DFT results

AsB₆N₅ (space group P31m) by DFT-PBEsol => Vickers hardness (empirical estimate) 42.49 GPa, longitudinal speed of sound in a polycrystal 12.84 km/s, transverse speed of sound in a polycrystal 8.249 km/s, elastic Debye temperature 1408 K